Calculated properties

We ran r²SCAN on potassium niobium sulfide (KNb3S6) (P-3m1) and found that its V/N is 24.2 Å3/atom.
When sodium iron oxide (NaFe11O16) (P1) is calculated with r²SCAN+U, the density ρ is 4.90 g/cc.
When H–Si(NH)–CH2–Si–OCH3 dimers at +1.5% strain is calculated with GGA-PBE, the steric and strain contribution to the energy is 1.37 eV per dimer and the ionization energy is 3.50 eV.
We ran r²SCAN+rVV10 on KAuH2 (I4/mcm) and found that its magnetic moment is 0.00 μB per atom.
We ran HSE on RbInSe2 (rubidium indium diselenide) (R-3m) and found that its calculated VBM–CBM gap is 1.96 eV.
We ran PET-MAD-S 1.6 (machine-learned potential) on TaSiC2 (P3m1) and found that its Hill shear modulus is 95.10 GPa, its E_Hill is 248.0 GPa, its elastic stiffness constant C11 is 359.0 GPa, its elastic stiffness constant C12 is 92.58 GPa, its elastic stiffness constant C13 is 161.0 GPa and its elastic stiffness constant C33 is 357.5 GPa.
We ran HSE06@PBE on an isolated sheet of Sb2S3 (antimony(III) sulfide) (uniaxially strained by -0.8% along a shortest lattice vector) and found that its IP is 6.17 eV.
When Na2SiO3 (sodium metasilicate) (Cmc2_1) is calculated with r²SCAN (remark: without LO-TO splitting), the top zone-centre optical mode is 1021 cm⁻¹.
We ran r²SCAN+rVV10 on Ta2Si (ditantalum silicide) (I4/mcm) and found that its density ρ is 13.57 g/cc, its E_hull (compound itself excluded from the hull) is -5 meV per atom, its cohesive energy Ec is 7.79 eV/atom and its N(EF) is 0.47 per eV per atom. When Ta2Si (I4/mcm) is measured, the density is 13.54 g/cm³ (tetragonal, theoretical density).
We ran GGA-PBEsol on NiPdSb2 (P-3m1) (wavelength: 300, thickness: 10) and found that its lowest principal plasma energy is 4.88 eV, its spectral reflectance at 300 nm is 52 %, its localized surface plasmon resonance quality factor −ε1/ε2 at 300 nm is 0.34, its L* is 82, its CIELAB red–green component is 3 and its b* is 12.
We ran r²SCAN on Ba2Zn2As2O (P-6m2) and found that its calculated Kane energy at the minimum direct band gap is 0.72 eV and its calculated absorption onset relative to the band gap is 0.35 eV.
When barium lanthanum chromium sulfide (BaLaCrS4) (I4mm) is calculated with r²SCAN+rVV10, the splitting between the top two valence bands at the VBM is 0.01 eV, the minimum energy separation to the next conduction band for states near the CBM is 0.13 eV and the minimum energy spacing between the highest and second-highest valence bands near the band edge is 0.00 eV.
When NiAs-type VP (P63/mmc) (no spin) is calculated with r²SCAN, the density ρ is 5.12 g/cc, the cohesive energy Ec is 4.92 eV/atom and the N(EF) is 0.61 per eV per atom. In the lab, VP (hexagonal, P63/mmc) shows a density of 4.7 g/cm³.
When niobium technetium germanide (NbTc2Ge) (Fm-3m) is calculated with r²SCAN, the magnetic moment is 0.00 μB per atom.
We ran HSE on cubic double perovskite Ba2BiSbO6 and found that its magnetic moment is 0.00 μB per atom.
When yttrium aluminum germanide (YAlGe) (I4_1md) is calculated with GGA-PBE (remark: doubtful), the density of states within about 0.2 eV of the Fermi energy is 0.132 states/eV per atom.
When Li_i⁰ in ordered Ge0.8125Si0.1875 (Cm) (periodic cell with 32 atoms) is calculated with revPBE, the calculated max. energy gap near EF is 0.228 eV and the calculated E_LUMO − E_HOMO is 0.000 eV.
When ScRuZn6 (Fm-3m) is calculated with GGA-PBE, the magnetic moment is 0.15 μB per atom.
We ran GGA-PBEsol on AlB2N2P (P3m1) (under biaxial strain of +0.75% in the (0001) plane) and found that its lowest zone-center optical phonon frequency (negative if imaginary) is 160.0 cm⁻¹.
We ran r²SCAN+rVV10 on thortveitite-type magnesium diphosphate and found that its formation energy per atom is -2.81 eV/atom.
We ran LDA on PbSb2O6 (P-31m) and found that its formation energy per atom is -1.65 eV/atom.
We ran rSCAN on wurtzite Si0.5Ge0.5 and found that its formation energy per atom is 0.04 eV/atom.
When intermetallic Zr4Ni4TlPb3 (P-43m) is calculated with r²SCAN, the ω_log (r2SCAN) is 13.9 meV and the r2SCAN-calculated λ × mean-squared phonon energy is 80 meV².
We ran HSE on Li3Sc(BO3)2 (P1) and found that its calculated direct band gap is 6.80 eV and its density ρ is 2.70 g/cc.
When barium silver selenide (BaAg2Se2) (P-3m1) is calculated with HSE, the calculated direct band gap is 1.61 eV.
We ran Boltzmann equation in r²SCAN on SrH2 (strontium hydride) (Fm-3m) (temperature: 300) and found that its Tr(κL)/3 (r2SCAN, T = 300 K) is 17.1 W m-1 K-1, its lattice thermal conductivity along the least conductive direction at 300 K (BTE, r2SCAN) is 17.06 W m-1 K-1, its max-to-min anisotropy ratio of the phonon thermal conductivity at 300 K from r²SCAN BTE calculations is 1.00, its r2SCAN BTE mode-averaged phonon linewidth normalized by frequency at 300 K is 2.7 % and its Wigner coherence term as a fraction of the total lattice thermal conductivity at 300 K (r2SCAN, Boltzmann transport) is 1 %.
We ran r²SCAN on potassium sodium silver chloride (KNa2Ag2Cl5) (I4/mmm) and found that its V/N is 23.4 Å3/atom.
We ran GGA-PBE on O3-NaScO2 (R-3m) and found that its hole effective mass (harmonic mean over directions) is 0.998 m_0.
When Mg2SnSiO6 (R3) is calculated with GGA-PBE, the V/N is 10.5 Å3/atom.
We ran HSE on lithium indium antimonide (Li2InSb) (Fm-3m) and found that its magnetic moment is 0.00 μB per atom.
When MnO(OH) (Pmn21) is calculated with r²SCAN+U, the density ρ is 4.29 g/cc and the E_hull (compound itself excluded from the hull) is -20 meV per atom. In experiments on MnO(OH) (manganite, P21/c), the density is 4.4 g/cm³ (specific gravity of mineral).
When lanthanum rhodium nitride (La2RhN3) (Immm) is calculated with GGA-PBE, the density ρ is 7.52 g/cc, the E_hull (compound itself excluded from the hull) is -52 meV per atom, the cohesive energy Ec is 5.92 eV/atom and the N(EF) is 0.41 per eV per atom.